r²SCAN run on strontium metavanadate (No. 62), at T = 600 K finished: κ_lat = 2.1 W/m·K, lattice contribution to thermal conductivity in the isotopically pure limit = 2.2 W/m·K, phonon thermal conductivity κ_ph in grains of size 100 nm = 2.0 W/m·K, phonon thermal diffusivity D_ph = 0.71 mm²/s, isochoric volumetric heat capacity = 3.01 MJ/(m³ K), anharmonic linewidth/frequency (heat-capacity-weighted, %) = 5.0
r2SCAN+rVV10 run on Ba2Pd2Al (No. 166) finished: interband part of Im ε(ω) at a photon energy of 3 eV = 7.3, interband part of Im ε(ω) at a photon energy of 5 eV = 3.1